DFT results

We ran DFT-r2SCAN on Rh2MoAl [#123] and found that its energy above the ground-state hull is 26 meV per atom, its cohesive energy of the solid is 5.68 eV/atom, its N(EF) is 0.28 per eV per atom, its Sommerfeld parameter γ from the bare DOS at EF is 2.68 mJ/(mol K²) and its D_calc is 9.86 g/cm^3. We ran DFT-r2SCAN on BiB2O4F [#145] and found that its constant-volume heat capacity at 50 K is 22.4 J/(mol K), its constant-volume heat capacity at 100 K is 48.0 J/(mol K), its constant-volume heat capacity at 200 K is 87.2 J/(mol K), its constant-volume heat capacity at 298 K is 118.4 J/(mol K), its constant-volume heat capacity at 600 K is 168.0 J/(mol K) and its constant-volume heat capacity at 1000 K is 186.4 J/(mol K). We ran DFT-r2SCAN on SrCaSn2 [P4/mmm] and found that its energy above the ground-state hull is 112 meV per atom, its cohesive energy of the solid is 3.26 eV/atom, its N(EF) is 0.28 per eV per atom, its Sommerfeld parameter γ from the bare DOS at EF is 2.64 mJ/(mol K²), its D_calc is 5.07 g/cm^3 and its ΔEf with SOC is -0.662 eV/atom. We ran PBEsol+DMFT on Mn2Fe3 [#12] and found that its electronic specific-heat coefficient γ is 42.260 mJ/(mol K²). When Ni3Rh3Ir2 [#12] is calculated with DFT-r2SCAN, the energy above the ground-state hull is 51 meV per atom, the cohesive energy of the solid is 5.53 eV/atom, the N(EF) is 1.21 per eV per atom, the Sommerfeld parameter γ from the bare DOS at EF is 22.88 mJ/(mol K²), the D_calc is 14.06 g/cm^3 and the ΔEf with SOC is 0.024 eV/atom. We ran DFT-r2SCAN on Sc8MnZn2 [C2/m] and found that its energy above the ground-state hull is 61 meV per atom, its cohesive energy of the solid is 3.61 eV/atom, its N(EF) is 0.64 per eV per atom, its Sommerfeld parameter γ from the bare DOS at EF is 16.6 mJ/(mol K²) and its D_calc is 3.84 g/cm^3. We ran DFT-r2SCAN on MgIn2 [#12] and found that its energy above the ground-state hull is 51 meV per atom, its cohesive energy of the solid is 2.22 eV/atom, its N(EF) is 0.42 per eV per atom, its Sommerfeld parameter γ from the bare DOS at EF is 2.97 mJ/(mol K²) and its D_calc is 5.80 g/cm^3. When VWPt4 [P4/mmm] is calculated with DFT-r2SCAN, the energy above the ground-state hull is 33 meV per atom, the cohesive energy of the solid is 6.34 eV/atom, the N(EF) is 0.61 per eV per atom, the Sommerfeld parameter γ from the bare DOS at EF is 8.64 mJ/(mol K²), the D_calc is 18.74 g/cm^3 and the ΔEf with SOC is -0.425 eV/atom. When Hf3CuAu2Zn3 [#189] is calculated with DFT-r2SCAN, the energy above the ground-state hull is 7 meV per atom, the cohesive energy of the solid is 4.20 eV/atom, the N(EF) is 0.26 per eV per atom, the Sommerfeld parameter γ from the bare DOS at EF is 5.49 mJ/(mol K²), the D_calc is 12.85 g/cm^3 and the ΔEf with SOC is -0.421 eV/atom. We ran DFT-r2SCAN on Ca3Mg7Zn2 [#166] and found that its energy above the ground-state hull is 31 meV per atom, its cohesive energy of the solid is 1.88 eV/atom, its N(EF) is 0.59 per eV per atom, its Sommerfeld parameter γ from the bare DOS at EF is 16.6 mJ/(mol K²) and its D_calc is 2.30 g/cm^3. We ran DFT-r2SCAN on Sr2Au5Si3 [#72] and found that its energy above the ground-state hull is 32 meV per atom, its cohesive energy of the solid is 4.01 eV/atom, its N(EF) is 0.34 per eV per atom, its Sommerfeld parameter γ from the bare DOS at EF is 8.0 mJ/(mol K²), its D_calc is 9.99 g/cm^3 and its ΔEf with SOC is -0.559 eV/atom. We ran DFT-r2SCAN on Y5Pt2 [#15] and found that its energy above the ground-state hull is 3 meV per atom, its cohesive energy of the solid is 5.42 eV/atom, its N(EF) is 1.08 per eV per atom, its Sommerfeld parameter γ from the bare DOS at EF is 17.85 mJ/(mol K²), its D_calc is 7.25 g/cm^3 and its ΔEf with SOC is -0.853 eV/atom. We ran DFT-r2SCAN on KV3O8 (potassium trivanadate) [#11] and found that its vib. entropy (50 K) is 22 J/(mol K), its vib. entropy (100 K) is 67 J/(mol K), its vib. entropy (200 K) is 161 J/(mol K), its vib. entropy (298 K) is 239 J/(mol K), its vib. entropy (600 K) is 412 J/(mol K) and its vib. entropy (1000 K) is 554 J/(mol K). We ran a learned potential, harmonic, on a structure that the potential relaxed and DFT didn't on ScAlZrSe5 [#6] and found that its upper-to-lower edge frequency ratio of the lowest phonon band gap (machine-learning potential, 1 if no gap) is 1.07, its MLIP zero-point energy E_ZPE is 32.7 meV per atom and its S_vib (298 K, MLIP) is 271.2 J/(mol K). When La6PdSn2 [#189] is calculated with DFT-r2SCAN, the energy above the ground-state hull is 22 meV per atom, the cohesive energy of the solid is 4.47 eV/atom, the N(EF) is 0.90 per eV per atom, the Sommerfeld parameter γ from the bare DOS at EF is 18.99 mJ/(mol K²), the D_calc is 6.70 g/cm^3 and the ΔEf with SOC is -0.671 eV/atom. We ran DFT-r2SCAN on ordered Ta0.5Nb0.5W [#225] and found that its minimum optical phonon frequency ω_min at the Γ point (imaginary modes negative) is 153.4 1/cm, its mean coefficient of linear thermal expansion at T = 300 K is 5.432 ppm/°C, its heat-capacity-weighted average of the mode Grüneisen parameters at 300 K is 1.718, its CP(T = 300 K) is 48.64 J/(mol K) and its entropy at 298.15 K is 66.96 J/(mol K). We ran DFT-r2SCAN on amorphous Fe60Co24P16 (remark: a learned potential made the glass) and found that its vibrational entropy S_vib at 300 K is 3.42 k_B per atom and its zero-point energy is 39.5 meV per atom. When a MoCo2(001) slab [#63] (8.2 Å thick) is calculated with PBEsol+DMFT, the electronic specific-heat coefficient γ is 13.365 mJ/(mol K²). When TiPt2Al [#225] is calculated with PBEsol+DMFT, the electronic specific-heat coefficient γ is 8.112 mJ/(mol K²). When Ba2AlGe [Amm2] is calculated with DFT-r2SCAN, the energy above the ground-state hull is 45 meV per atom, the cohesive energy of the solid is 3.39 eV/atom, the N(EF) is 0.33 per eV per atom, the Sommerfeld parameter γ from the bare DOS at EF is 3.08 mJ/(mol K²) and the D_calc is 4.41 g/cm^3. We ran DFT-r2SCAN on Rb3Sr2CeO6 [#12] and found that its energy above the ground-state hull is 57 meV per atom, its cohesive energy of the solid is 4.65 eV/atom, its N(EF) is 0.89 per eV per atom, its Sommerfeld parameter γ from the bare DOS at EF is 25.1 mJ/(mol K²) and its D_calc is 4.87 g/cm^3. When MoNi [P21/m] is calculated with DFT-r2SCAN, the energy above the ground-state hull is 41 meV per atom, the cohesive energy of the solid is 5.14 eV/atom, the N(EF) is 0.89 per eV per atom, the Sommerfeld parameter γ from the bare DOS at EF is 4.20 mJ/(mol K²) and the D_calc is 9.97 g/cm^3. We ran r²SCAN+rVV10 on amorphous C51H49 at 1.536 g/cm³ (remark: a learned potential made the glass) and found that its vibrational entropy S_vib at 300 K is 0.760 k_B per atom and its zero-point energy is 234 meV per atom. We ran DFT-r2SCAN on Ca5LaIn4 [P4/mmm] and found that its energy above the ground-state hull is 103 meV per atom, its cohesive energy of the solid is 2.84 eV/atom, its N(EF) is 0.68 per eV per atom, its Sommerfeld parameter γ from the bare DOS at EF is 16.0 mJ/(mol K²) and its D_calc is 4.30 g/cm^3. When NiIr4CuGa2 [P4/mmm] is calculated with DFT-r2SCAN, the energy above the ground-state hull is 46 meV per atom, the cohesive energy of the solid is 5.54 eV/atom, the N(EF) is 0.46 per eV per atom, the Sommerfeld parameter γ from the bare DOS at EF is 8.64 mJ/(mol K²), the D_calc is 16.13 g/cm^3 and the ΔEf with SOC is -0.180 eV/atom. We ran DFT-r2SCAN on Mg4Pt2Au [#166] and found that its energy above the ground-state hull is 29 meV per atom, its cohesive energy of the solid is 3.82 eV/atom, its N(EF) is 0.36 per eV per atom, its Sommerfeld parameter γ from the bare DOS at EF is 5.88 mJ/(mol K²), its D_calc is 9.08 g/cm^3 and its ΔEf with SOC is -0.708 eV/atom. When Ir2GeSi [Pmn21] is calculated with DFT-r2SCAN, the energy above the ground-state hull is 34 meV per atom, the cohesive energy of the solid is 6.22 eV/atom, the N(EF) is 0.50 per eV per atom, the Sommerfeld parameter γ from the bare DOS at EF is 4.68 mJ/(mol K²), the D_calc is 13.51 g/cm^3 and the ΔEf with SOC is -0.496 eV/atom. We ran DFT-r2SCAN on Y2ScAs2 [#127] and found that its energy above the ground-state hull is 82 meV per atom, its cohesive energy of the solid is 4.97 eV/atom, its N(EF) is 0.70 per eV per atom, its Sommerfeld parameter γ from the bare DOS at EF is 8.25 mJ/(mol K²) and its D_calc is 5.44 g/cm^3. We ran DFT-r2SCAN on Nb14WIn [#123] and found that its energy above the ground-state hull is 17 meV per atom, its cohesive energy of the solid is 6.29 eV/atom, its N(EF) is 1.12 per eV per atom, its Sommerfeld parameter γ from the bare DOS at EF is 42.4 mJ/(mol K²), its D_calc is 9.18 g/cm^3 and its ΔEf with SOC is -0.011 eV/atom. We ran DFT-r2SCAN on CaCoCuGe2 [#119] and found that its energy above the ground-state hull is 24 meV per atom, its cohesive energy of the solid is 4.07 eV/atom, its N(EF) is 0.46 per eV per atom, its Sommerfeld parameter γ from the bare DOS at EF is 5.40 mJ/(mol K²) and its D_calc is 6.06 g/cm^3. When HfZrCo4B4 [#123] is calculated with DFT-r2SCAN, the energy above the ground-state hull is 19 meV per atom, the cohesive energy of the solid is 6.19 eV/atom, the N(EF) is 0.32 per eV per atom, the Sommerfeld parameter γ from the bare DOS at EF is 7.4 mJ/(mol K²), the D_calc is 9.01 g/cm^3 and the ΔEf with SOC is -0.622 eV/atom. We ran r²SCAN+rVV10 on a-SiC0.282 (2.515 g/cc) (remark: a learned potential made the glass) and found that its vibrational entropy S_vib at 300 K is 1.95 k_B per atom and its zero-point energy is 75.4 meV per atom.